Formula & Space group & Case & Theory & Remark & Result \\
\hline
LaMoO$_{4}$ & C2/c & (0 1 0) slab, 5.7 Å thick film & PBEsol & - & largest spin moment on one atom 0.412 μB \\
NaCuMnTeSe & P3m1 & 1 + 1 superlattice & SCAN & - & largest spin moment on one atom 4.276 μB \\
BaYb$_{2}$NiO$_{5}$ & Immm & uniaxial strain ε = +1.5% along [001] & r2SCAN & 4f moments left out & largest spin moment on one atom 1.641 μB; energy relative to the unstrained cell 1.736 meV/atom; uniaxial stress, positive in tension 2.979 GPa \\
KIrF6 & R-3m & (11-20) surface, 11.4 Å film & LDA & - & largest spin moment on one atom 1.173 μB \\
Ba$_{5}$V$_{5}$O$_{14}$ & P$\bar{3}$m1 & - & HSE06 & doubtful & largest spin moment on one atom 2.243 μB \\
gadolinium oxide (Gd$_{2}$O$_{3}$) & R$\bar{3}$c & - & AM05+U+SOC & - & largest spin moment on one atom 6.822 μB; largest orbital moment on one atom, in size 0.009 μB \\
VHfTaS$_{6}$ & R$\bar{3}$ & R$\bar{3}$ site ordering, fraction of unlike pairs = 100% & HSE06+D3(BJ) & - & largest spin moment on one atom 1.801 μB \\
BaSrCrTaO$_{6}$ & F$\bar{4}$3m & under 2 GPa pressure & mTASK & not the ground state & largest spin moment on one atom 3.020 μB \\
NaAlVO$_{4}$ & I$\bar{4}$ & - & HSEsol & - & largest spin moment on one atom 0.777 μB \\
Cs$_{2}$MnF$_{2}$Cl$_{4}$ & I4/mmm & (1 0 0) slab, 10.3 Å thick film & r2SCAN & - & largest spin moment on one atom 2.676 μB \\
BaSrFe2O6 & P4/mmm & spins parallel & WC & - & largest spin moment on one atom 2.658 μB \\
Na$_{3}$Eu$_{3}$Sb$_{2}$Bi & P$\bar{6}$2m & - & PBEsol & - & largest spin moment on one atom 6.643 μB \\
VNbO$_{4}$ & I4$_{1}$/a & (0 0 1) slab, 12.6 Å thick film & HSE06 & - & largest spin moment on one atom 1.655 μB \\
BaV$_{3}$O$_{8}$ & C2/m & keeping the CaV$_{3}$O$_{8}$ lattice & HSE06 & - & largest spin moment on one atom 0.933 μB \\
BaLaVO$_{4}$ & Cmcm & - & HSE06 & - & largest spin moment on one atom 1.585 μB \\
ZnRhF$_{6}$ & R$\bar{3}$ & ε$_{biax}$ = +0.8% in the (0001) plane & HSE06 & - & largest spin moment on one atom 0.796 μB \\